1. AlHf3N2 (space group P63/mmc): r2SCAN ρ × λ (worst axis) 35.6 ×10⁻¹⁶ Ω m²
2. scandium indium iridium oxide (Sc$_{2}$InIrO$_{8}$) (space group Cmmm, No. 65): HSE06 maximum absolute local magnetic moment on Ir (atomic-sphere integration) 0.81 Bohr magnetons, maximum absolute local magnetic moment on O (atomic-sphere integration) 0.23 Bohr magnetons
3. ordered Mg$_{0.5}$Zn$_{0.5}$Te (space group Pmn2$_{1}$, No. 31): r2SCAN+SOC computed band-gap energy 2.01 eV
4. Fe(110) on BeO(10−10) (wurtzite structure): r2SCAN+rVV10 with HSE06 band edges n-SBH 4.99 eV